| Formula | Symmetry | Functional | Result |
|---|---|---|---|
| MgCu₂F₁₂ | P4̄m2 | rev-vdW-DF2 | conventional cell volume (Z = 1) 200.0 Å³ |
| HfO(OH)Cl | C2/m | hybrid DFT (HSE06) | conventional cell volume 581.2 Å³; number of formula units Z 8 |
| CoPdSn₄ | R3̄m | DFT (r2SCAN) | conventional cell volume (hexagonal axes, Z = 3) 376.4 Å³ |
| Na₈TiSn₃O₁₂ | C2 | MACE-MPA-0 (machine-learned potential) | conventional cell volume (Z = 2) 592.2 Å³ |
| hexagonal osmium diboride | - | rev-vdW-DF2 | conventional cell volume (6 atoms) 54.54 Å³; volume per atom 9.090 Å³ |
| RuCoNi₂Ge₄ | Pm | MACE-MPA-0 (machine-learned potential) | conventional cell volume (16 atoms) 224.9 Å³; volume per atom 14.05 Å³ |
| BaPt₂P | Fddd | OFR2 | conventional cell volume (32 atoms) 824.2 Å³ |
| NiIrSb₃ | Pnma | DFT (PBEsol) | conventional cell volume 401.4 Å³; number of atoms in the cell 20; volume per atom 20.07 Å³ |
| Hf₂Bi | C2/m | r2SCAN+rVV10 | conventional cell volume (Z = 8) 574.8 Å³ |
| Nb₂Ni | I4/mcm | DFT (PBEsol) | conventional cell volume (12 atoms) 182.9 Å³ |
| Cs₂PdI₂Cl₄ | I4/mmm | PET-OMat-S (machine-learned potential) | conventional cell volume (18 atoms) 635.1 Å³ |
| SnGe₄Se₃Te₂ | I4mm | MACE-MPA-0 (machine-learned potential) | conventional cell volume 522.8 Å³; number of formula units Z 2 |